DFT results

chalcopyrite-type zinc tin diphosphide by r2SCAN's harmonic phonons, and in part a learned potential's expansion of a structure that it relaxed and DFT didn't => zero-point renormalization of the band gap (r2SCAN phonons) -75 meV, band gap renormalization at room temperature relative to the static lattice (r2SCAN phonons) -151 meV, dE_g/dT near 300 K (r2SCAN phonons) -0.385 meV/K
orthorhombic lanthanum gallium oxide (Pnma), Ga self-interstitial (Gaᵢ) by r2SCAN with HSE06 band edges (remark: further charges may be stable) => 300 K emission peak width (FWHM) for capture of a VBM hole by the +1 charge state 0.64 eV
MgGaAlTe2Se2 (P1), electrons by HSE06 + SOC => thermopower at 900 K for a doping level of 1e+18 cm⁻³ -614 μV/K, thermopower at 900 K for a doping level of 1e+19 cm⁻³ -417 μV/K, thermopower at 900 K for a doping level of 1e+20 cm⁻³ -233 μV/K, thermopower at 900 K for a doping level of 1e+21 cm⁻³ -95 μV/K
hexagonal Bi₂Si₃O₉ (P6₃/m), temperature: 600 K by DFT-r2SCAN => median free path ℓ of the phonons that carry heat 24 nm, median phonon group velocity (heat-carrying modes) 2.4 km s⁻¹, thermal-conductivity-weighted median phonon lifetime 7.8 ps
monoclinic Hg₂ReO₅ (P2₁/c) by DFT-r2SCAN => cell volume per atom 20 Å³/atom
monoclinic ordered BeBr₀.₅Cl₁.₅ (Cm) by r2SCAN+rVV10 => E_hull 14 meV/atom, cohesive energy of the solid 3.75 eV per atom, crystal density 2.46 g/cm^3
AuBi (Fddd), (001) surface, 11.6 Å film by DFT-r2SCAN => vacuum work function 4.5 eV
AuCu3Sn4 (C2/m), -2.4% biaxial strain in the (100) plane by DFT-r2SCAN => a 12.63 Å, b-axis length 4.119 Å, c 7.081 Å, crystal density 9.361 g/cm^3, mean NN distance 2.613 Å, minimum first-shell coordination distance d_min of Sn 2.627 Å